{"compound": "Ca4YAg5 intermetallic", "space_group": "P4/mmm", "method": "r2SCAN", "energy above hull [meV/atom]": 25, "cohesive energy [eV/atom]": 2.97, "states at Fermi level [per eV per atom]": 0.79, "unenhanced Sommerfeld coefficient [mJ/(mol K²)]": 18.5, "density [g/cm³]": 5.28}
{"compound": "BTe5Y6", "space_group": "C2/m", "method": "r2SCAN+rVV10", "energy above hull [meV/atom]": 0.0, "cohesive energy [eV/atom]": 5.19, "states at Fermi level [per eV per atom]": 0.49, "unenhanced Sommerfeld coefficient [mJ/(mol K²)]": 13.7, "density [g/cm³]": 5.93, "formation energy with spin-orbit coupling [eV/atom]": -1.443}
{"compound": "Sr3GaSn3 intermetallic", "space_group": "C2/m", "method": "r2SCAN", "energy above hull [meV/atom]": 49, "cohesive energy [eV/atom]": 3.25, "states at Fermi level [per eV per atom]": 0.27, "unenhanced Sommerfeld coefficient [mJ/(mol K²)]": 4.41, "density [g/cm³]": 5.16, "formation energy with spin-orbit coupling [eV/atom]": -0.679}
{"compound": "scandium bismuth antimonide Sc3Bi2Sb", "space_group": "Immm", "method": "r2SCAN+rVV10", "energy above hull [meV/atom]": 8, "cohesive energy [eV/atom]": 4.37, "states at Fermi level [per eV per atom]": 0.16, "unenhanced Sommerfeld coefficient [mJ/(mol K²)]": 2.22, "density [g/cm³]": 7.12, "formation energy with spin-orbit coupling [eV/atom]": -0.936}